Within DFT-r2SCAN, monoclinic BaAgCuSiSe$_4$ in Cc, monoclinic is found to have a modulus of rigidity of 21 GPa and a Young's modulus E of 54 GPa.

orthorhombic Ba$_5$TiN$_4$F$_2$ in Amm2, orthorhombic was studied in DFT-r2SCAN, where its modulus of rigidity equals 20.0 GPa, its Young's modulus E equals 54.0 GPa, its transverse contraction ratio equals 0.35, its volumetric mass density equals 5.44 g cm⁻³, its bulk modulus equals 60.5 GPa and its universal elastic anisotropy (A$_U$) equals 0.69.

Within DFT-r2SCAN, Ba3Ag2Al4 in C2/m is found to have a modulus of rigidity of 16.5 GPa, a Young's modulus E of 43.0 GPa, a transverse contraction ratio of 0.30, a volumetric mass density of 4.52 g cm⁻³, a bulk modulus of 35.9 GPa and a universal elastic anisotropy (A$_U$) of 2.7.

Within DFT-r2SCAN, tetragonal MgHfCuIn in P4mm, tetragonal is found to have a modulus of rigidity of 37.2 GPa, a Young's modulus E of 96.0 GPa, a transverse contraction ratio of 0.29, a volumetric mass density of 8.41 g cm⁻³, a bulk modulus of 74.9 GPa and a universal elastic anisotropy (A$_U$) of 1.1.

tetragonal Co$_3$ZnGa$_2$ in P4/mmm, tetragonal was studied in DFT-r2SCAN, where its modulus of rigidity equals 92.2 GPa, its Young's modulus E equals 230 GPa, its transverse contraction ratio equals 0.25, its volumetric mass density equals 9.01 g cm⁻³, its bulk modulus equals 153 GPa and its universal elastic anisotropy (A$_U$) equals 0.76.

CaIr2Al10 in Cmcm was studied in DFT-r2SCAN, where its modulus of rigidity equals 83 GPa and its Young's modulus E equals 203 GPa.

Within DFT-r2SCAN, cubic Sc$_4$PtAl in F-43m, cubic is found to have a modulus of rigidity of 35.4 GPa, a Young's modulus E of 93.2 GPa, a transverse contraction ratio of 0.32, a volumetric mass density of 5.22 g cm⁻³, a bulk modulus of 84.5 GPa and a universal elastic anisotropy (A$_U$) of 0.05.

orthorhombic Zn$_2$PdO$_3$ in Immm, orthorhombic was studied in r²SCAN+rVV10, where its modulus of rigidity equals 31 GPa and its Young's modulus E equals 86 GPa.

Within DFT-r2SCAN, LaPdCu in P-6m2 is found to have a modulus of rigidity of 15.6 GPa, a Young's modulus E of 43.9 GPa, a transverse contraction ratio of 0.41, a volumetric mass density of 7.91 g cm⁻³, a bulk modulus of 78.3 GPa and a universal elastic anisotropy (A$_U$) of 1.3.

Within r²SCAN+rVV10, orthorhombic NiGa$_2$Nb$_8$Te$_8$ in I222, orthorhombic is found to have a modulus of rigidity of 25 GPa and a Young's modulus E of 62 GPa.

Within DFT-r2SCAN, Ti3In in I4/mmm is found to have a modulus of rigidity of 59 GPa.

Within r²SCAN+rVV10, monoclinic Ba$_6$CuN$_2$ in C2/m, monoclinic is found to have a modulus of rigidity of 7.4 GPa, a Young's modulus E of 18.7 GPa, a transverse contraction ratio of 0.26, a volumetric mass density of 4.18 g cm⁻³, a bulk modulus of 11.1 GPa and a universal elastic anisotropy (A$_U$) of 2.0.